Computed values

1. CrP3O9 (Cc): r²SCAN+U cell volume (52 atoms) 631.8 Å³
2. Ti5Fe6Al (Immm): r2SCAN volume of the conventional unit cell 298.3 Å³, number of formula units Z 2
3. Mg2Hg2TeSe3 (Fmm2): r2SCAN cell volume V 941.6 Å³, number of formula units Z 4
4. Ce2AsCl2I (P4mm): PET-OMat-S (machine-learned potential) unit cell volume 161.0 Å³, number of atoms in the cell 6, volume per atom 26.84 Å³
5. VPd2Ni2 (C2/m): PBEsol unit cell volume 124.9 Å³, number of atoms in the cell 10
6. rhombohedral CdTiO3: PBEsol unit cell volume (hexagonal axes) 353.3 Å³, number of formula units Z 6
7. Mn2GeO4 (Fddd): r²SCAN+U volume of the conventional unit cell (56 atoms) 670.9 Å³
8. double perovskite Ba2LuTaO6: r2SCAN unit-cell volume 589.5 Å³, number of formula units Z 4
9. GeTe2 (P21/c): r²SCAN+rVV10 unit cell volume 1723 Å³, number of atoms in the cell 48
10. Ba2LaCoO6 (Fm-3m): PBEsol unit cell volume (Z = 4) 578.1 Å³
11. Zr3Ir2Si3 (Cmcm): r2SCAN unit cell volume (Z = 4) 532.2 Å³
12. Fe2NiAlC (P4/mmm): PET-OMat-S (machine-learned potential) unit cell volume 52.76 Å³, number of atoms in the cell 5
13. CsYO2 (P4mm): PBE (remark: doubtful: it relaxed to a cell whose proportions differ from the given one's by over 8%) volume of the unit cell (Z = 1) 95.00 Å³
14. HfWC (P3m1): PBE unit-cell volume 42.44 Å³, number of atoms in the cell 3
15. Ba2Au3InAl4 (P-4m2): r2SCAN unit cell volume (10 atoms) 233.7 Å³
16. Na2AgAlP2 (Ibam): vdW-DF3-opt2 unit cell volume (Z = 4) 466.1 Å³, volume per atom 19.42 Å³